Calculated properties

When SrMgCu (Immm) is calculated with r2SCAN, the DOS(E_F) is 0.57 per eV per atom.
When SiO(SeO3) (P2_1) is calculated with derived from HSE06, and from the Bethe-Salpeter equation (on r2SCAN's bands, from G0W0's gap), with any spin-orbit correction, the E_opt (lowest bright exciton, with any SOC correction) is 5.24 eV.
When Y2Mn2O7 (Fd-3m) (at 600 K) is calculated with r2SCAN+U, the lattice contribution to the thermal conductivity is 3.1 W m⁻¹ K⁻¹, the isotopically pure lattice thermal conductivity is 3.1 W m⁻¹ K⁻¹, the lattice contribution to the thermal conductivity with 100 nm grains is 2.5 W m⁻¹ K⁻¹, the lattice contribution to the thermal diffusivity is 0.89 mm²/s, the heat capacity at constant volume (C_v) is 3.45 MJ/(m³ K) and the specific-heat-weighted anharmonic phonon linewidth in percent of frequency is 4.9.
When KLiWO4·H2O (Pbca) is calculated with r2SCAN, the ΔE_f is -2.0 eV atom⁻¹.
We ran r2SCAN on MnFe3P2 (Pmc2_1) and found that its volume per atom is 11 Å^3/atom.
When La3RhBi (Cmcm) is calculated with r2SCAN+rVV10, the total spin moment M_spin with spin–orbit coupling (SOC) is 0.55 μB per formula unit.
We ran HSE06 + spin-orbit coupling on n-type conduction in Y6UO12 (R-3) (remark: The electrons are so heavy that they may hop rather than move in bands, which the calculation assumes) and found that its thermopower at 900 K for a doping level of 1e+18 cm⁻³ is -764 uV/K, its thermopower at 900 K for a doping level of 1e+19 cm⁻³ is -565 uV/K, its thermopower at 900 K for a doping level of 1e+20 cm⁻³ is -366 uV/K and its thermopower at 900 K for a doping level of 1e+21 cm⁻³ is -156 uV/K.
We ran r2SCAN on Ca2Pd6SiB (R-3m) and found that its ΔE_f is -0.7 eV atom⁻¹.
When Mn5Al (C2/m) is calculated with r2SCAN, the worst-axis ρ_0λ is 29.7 ×10⁻¹⁶ Ω m².
When NaCuSe2 (P2_1/c) is calculated with r2SCAN+rVV10, the magnetic moment per atom is 0.0 Bohr magnetons per atom.
We ran r2SCAN+rVV10 with HSE06 band edges on Pnma Sr3GeO(010) covered by R-3m SrCeN2(10-14) and found that its valence band offset E_v(SrCeN2) − E_v(Sr3GeO) is -1.37 eV and its conduction band offset E_c(SrCeN2) − E_c(Sr3GeO) is -0.06 eV.
When PdPt2S3 (P42/mmc) is calculated with r2SCAN, the shear elastic modulus is 30 GPa and the elastic modulus (E) is 84 GPa.